At the r2SCAN level, Zr$_{2}$SiGeTeSe (space group #25) shows a unit cell volume (6 atoms) of 127.5 Å³. According to PET-MAD-S 1.6 (machine-learned potential), BaVAsO6 (space group P312) has a volume of the conventional unit cell (9 atoms) of 123.7 Å³ and a volume per atom of 13.75 Å³. At the PBEsol level, CsMg$_{2}$Cd$_{2}$As$_{3}$ (cesium magnesium cadmium arsenide) (space group #99) shows a unit cell volume of 212.6 Å³, a number of formula units Z of 1 and a volume per atom of 26.58 Å³. According to r2SCAN, aluminum phosphide (space group #136) has a volume of the unit cell (Z = 4) of 172.1 Å³. At the r2SCAN level, Ti$_{2}$MoNi intermetallic (space group #123) shows a conventional cell volume of 58.31 Å³ and a number of formula units Z of 1. At the r²SCAN+rVV10 level, Cu2C3N6H6Br2 (space group P21/m) shows a unit cell volume of 444.2 Å³ and a number of atoms in the cell of 38. At the r²SCAN+U level, double perovskite Sr$_{2}$CoNbO$_{6}$ (space group #225) shows a unit-cell volume (Z = 4) of 469.2 Å³. According to HSE06, Sm$_{3}$Bi$_{5}$O$_{12}$ (samarium bismuth oxide) (space group #1) has a conventional cell volume (40 atoms) of 689.6 Å³. According to PBEsol, HgMg$_{2}$Zn$_{2}$STe$_{4}$ (space group #1) has a cell volume V (20 atoms) of 579.6 Å³. At the SG4 level, Rb$_{2}$NbCl$_{4}$Br$_{2}$ (space group #139) shows a conventional cell volume of 538.6 Å³ and a number of formula units Z of 2. According to PBEsol, SrCuBi intermetallic (space group #187) has a unit cell volume (3 atoms) of 81.60 Å³. According to MACE-MPA-0 (machine-learned potential), LiAl$_{2}$TaO$_{6}$ (lithium aluminum tantalum oxide) (space group #58) has a unit cell volume (Z = 2) of 203.4 Å³ and a volume per atom of 10.17 Å³. According to LDA, Cd4S2SeTe (space group I-4) has a cell volume V of 435.5 Å³ and a number of formula units Z of 2. At the HSE06 level, Sc2TeS (space group R-3m) shows a unit cell volume (hexagonal axes) of 252.1 Å³ and a number of formula units Z of 3. According to HSE06, NbTaCo3Ag (space group R3m) has a unit-cell volume (hexagonal axes) of 247.4 Å³ and a number of formula units Z of 3. At the r2SCAN level, YNiPb intermetallic (space group #62) shows a cell volume of 253.1 Å³, a number of formula units Z of 4 and a volume per atom of 21.09 Å³. At the r²SCANh level, Al$_{5}$Cr$_{2}$V$_{5}$O$_{18}$ (aluminum chromium vanadium oxide) (space group #2) shows a volume of the conventional unit cell (Z = 2) of 558.6 Å³ and a volume per atom of 9.310 Å³. At the r2SCAN level, Ni6IrCu2 (space group C2/m) shows a volume of the conventional unit cell of 205.7 Å³ and a number of atoms in the cell of 18. According to r2SCAN, Ga8As7N (space group F-43m) has a cell volume (64 atoms) of 1352 Å³. According to PBE, Ru$_{2}$IrSb$_{3}$S$_{3}$ (space group #7) has a volume of the conventional unit cell (18 atoms) of 345.2 Å³. At the r²SCAN+U level, brownmillerite-type La$_{2}$Co$_{2}$O$_{5}$ shows a cell volume V of 498.2 Å³, a number of atoms in the cell of 36 and a volume per atom of 13.84 Å³. According to r2SCAN, ReCo$_{2}$ intermetallic (space group #227) has a unit cell volume of 284.4 Å³ and a number of atoms in the cell of 24. According to optB86b-vdW, TiNbN (titanium niobium nitride) (space group #129) has a cell volume (Z = 2) of 76.50 Å³ and a volume per atom of 12.75 Å³. At the HSE06 level, CuZn2GaS4 (space group I-42m) shows a unit-cell volume (Z = 2) of 311.4 Å³.